DFT results

formula, symmetry, theory, remark, result
Nb2VSi6, No. 21, r²SCAN, -, unit-cell volume (Z = 2) 250.7 Å³; volume per atom 13.93 Å³
24R-SiC, R3m, r²SCAN, -, unit-cell volume (hexagonal axes) 495.8 Å³; number of formula units Z 24; volume per atom 10.33 Å³
RbSbTe2, No. 160, PBEsol, -, "unit-cell volume (hexagonal axes, Z = 3) 437.4 Å³"
Be4MoN4, P63mc, r²SCAN, -, unit-cell volume 138.4 Å³; number of formula units Z 2; volume per atom 7.690 Å³
Rb3LuP2, No. 72, r2SCAN+rVV10, -, unit-cell volume (Z = 4) 852.0 Å³
Mg2HfTiN4, P1, PBEsol, -, unit-cell volume 250.0 Å³; number of formula units Z 3
NaCeSe2, No. 166, PBEsol, -, "unit-cell volume (hexagonal axes, 12 atoms) 319.6 Å³"
Sr2NCl, R-3m, PET-OMat-S+D3(BJ) (machine-learned potential), -, "unit-cell volume (hexagonal axes, 12 atoms) 272.3 Å³"
TiCu3, No. 221, HISS, doubtful, unit-cell volume 55.47 Å³; number of formula units Z 1
hR24-tungsten triboride, -, SevenNet-0 (machine-learned potential), -, "unit-cell volume (hexagonal axes, 24 atoms) 224.1 Å³"
Be3(BO3)(CO3)(OH), No. 4, HSE06, -, unit-cell volume (26 atoms) 280.8 Å³; volume per atom 10.80 Å³
A15 V3Ge, -, r²SCAN, -, unit-cell volume (Z = 2) 107.0 Å³
SrAgCrF6, No. 14, r2SCAN+U, -, unit-cell volume 505.1 Å³; number of atoms in the cell 36
Sc6AlGaO2, Fmmm, PBEsol, -, unit-cell volume 661.3 Å³; number of formula units Z 4; volume per atom 16.53 Å³
InAl2N3, No. 156, WC, -, unit-cell volume (6 atoms) 72.53 Å³
tuite (tricalcium orthophosphate), -, r²SCAN, -, "unit-cell volume (hexagonal axes, 39 atoms) 443.8 Å³; volume per atom 11.38 Å³"
Cd4Te3O, No. 215, PBEsol, -, unit-cell volume (8 atoms) 228.7 Å³
YScGaN3, No. 107, MACE-MPA-0 (machine-learned potential), -, unit-cell volume (12 atoms) 153.2 Å³
Na3LiZn2S4, No. 44, SevenNet-0 (machine-learned potential), -, unit-cell volume 402.3 Å³; number of formula units Z 2
Ra4YIr3O12, No. 166, r²SCAN, -, unit-cell volume (hexagonal axes) 910.2 Å³; number of formula units Z 3
LaTb3O6, No. 146, r²SCAN, -, unit-cell volume (hexagonal axes) 461.7 Å³; number of formula units Z 3
rhombohedral LaCuO3, -, r²SCAN, -, unit-cell volume (hexagonal axes) 344.3 Å³; number of formula units Z 6
Cs3Sc8Th3Se16, No. 156, PBEsol, -, unit-cell volume (Z = 1) 791.4 Å³
palladium monosilicide, No. 198, PET-MAD-S 1.6 (machine-learned potential), -, unit-cell volume 113.2 Å³; number of formula units Z 4